First-principles data

Cs₂HgGeTe₄ (Fddd) by r2SCAN+rVV10 → unit-cell volume 2585 Å³, number of formula units Z 8
V₄CrRh (Cm) by DFT (r2SCAN) → unit-cell volume 156.8 Å³, number of formula units Z 2, volume per atom 13.07 Å³
NaLi₂UCl₆ (R3) by r2SCAN+U → unit-cell volume (hexagonal axes, Z = 3) 718.5 Å³, volume per atom 23.95 Å³
Na2In2RhO6 (C2/m) by DFT (r2SCAN) → unit-cell volume 286.0 Å³, number of atoms in the cell 22, volume per atom 13.00 Å³
BaPd₂PAs (P4mm) by SCAN → unit-cell volume 107.3 Å³, number of formula units Z 1
TiNi₂Sn (Fm-3m) by hybrid DFT (HSE06) → unit-cell volume 222.0 Å³, number of formula units Z 4
CdHgZn2Te3Se (Cm) by MACE-MPA-0+D3(BJ) (machine-learned potential) → unit-cell volume 483.4 Å³, number of formula units Z 2, volume per atom 30.22 Å³
MnCoNi₆ (P4/mmm) by DFT-PBEsol → unit-cell volume (8 atoms) 85.08 Å³, volume per atom 10.64 Å³
FeGa₂Se₄ (P-42m) by hybrid DFT (HSE06) (remark: not the ground state) → unit-cell volume (Z = 1) 172.8 Å³
GeO (P2₁2₁2₁) by DFT (r2SCAN) → unit-cell volume 246.7 Å³, number of formula units Z 8
HfZr₇Au₈In₄ (Amm2) by r2SCAN+rVV10 → unit-cell volume (40 atoms) 801.6 Å³, volume per atom 20.04 Å³
BeZn3S2Se2 (Amm2) by PBEsol+U → unit-cell volume 300.9 Å³, number of formula units Z 2, volume per atom 18.81 Å³
Pb₃HgS₃Se (R3m) by DFT (r2SCAN) → unit-cell volume (hexagonal axes, 24 atoms) 618.6 Å³, volume per atom 25.77 Å³
ReWCr₁₀ (C2/m) by DFT-PBEsol (remark: doubtful: it relaxed to a cell whose proportions differ from the given one's by over 8%) → unit-cell volume (24 atoms) 286.4 Å³
ordered Ba₀.₅Sr₀.₅O (R-3m) by PET-MAD-S 1.6 (machine-learned potential) → unit-cell volume (hexagonal axes) 229.7 Å³, number of atoms in the cell 12, volume per atom 19.15 Å³
SrNb2Cu2 (I4/mmm) by DFT (r2SCAN) → unit-cell volume (10 atoms) 200.2 Å³, volume per atom 20.02 Å³